compound	space group	theory	result
ZnCr2O4	Fd-3m	HSE06+D3	volume of the conventional unit cell 565.0 Å³; number of atoms in the cell 56
LuGeTeO6	P312	SOGGA11	volume of the conventional unit cell 115.0 Å³; number of atoms in the cell 9
monoclinic barium carbonate	-	r2SCAN	volume of the conventional unit cell (Z = 2) 156.9 Å³
AuLa	Cmcm, No. 63	WC	volume of the conventional unit cell 210.2 Å³; number of formula units Z 4
K3BP2	C2/c	r2SCAN	volume of the conventional unit cell (24 atoms) 695.3 Å³
AlBMn	Cmcm, No. 63	r2SCAN	volume of the conventional unit cell 126.0 Å³; number of atoms in the cell 12
half-Heusler yttrium platinum bismuth	-	PBE	volume of the conventional unit cell 306.3 Å³; number of formula units Z 4
Cd4S5Sn	R-3m, No. 166	r2SCAN	volume of the conventional unit cell (hexagonal axes, Z = 3) 634.6 Å³; volume per atom 21.15 Å³